Computed values

crystal  method  atomic volume [Å3/atom]
cubic rubidium telluride  WC  50.2